Computed values

Ir3 Y3 Zn1 [No. 63] | r²SCAN | net moment: 0.00 μB/formula unit
Cl5 Pu1 Sn1 [No. 11] | r2SCAN+rVV10 | magnetic moment: 5.00 μB/formula unit
Hg3 Li1 [No. 194] | r²SCAN | net moment m per formula unit: 0.00 μB
GdOF [R-3m] | GGA-PBEsol (remark: other calculations of this phase find no net moment) | total magnetic moment per formula unit: 7.00 μB
Al2 Li1 Re1 [No. 139] | r²SCAN | net moment m per formula unit: 0.00 μB
Al1 Ca1 N8 Zr6 [No. 160] | r²SCAN | net magnetic moment: 0.00 μB/formula unit
Co1 Pd1 [No. 51] | r²SCAN | magnetic moment per formula unit: 2.4 μB
Sr2IrO4 (distrontium iridium tetroxide) [No. 139] | r2SCAN+SOC | total spin moment per formula unit: 0.58 μB